Q: What does r2SCAN+U+rVV10 give for CsNiVBr6 (space group C2)?
A: The mean Bader atomic volume of cesium is 39.3 Å3, the mean Bader atomic volume of nickel is 11.1 Å3, the mean Bader atomic volume of vanadium is 10.3 Å3 and the mean Bader atomic volume of bromine is 35.5 Å3.

Q: What does diffusion Monte Carlo on cohesion (with LDA's fixed nodes) give for orthorhombic MgB2C2 (space group Pnnm, No. 58)?
A: The DMC cohesive energy is 5.96 eV per atom.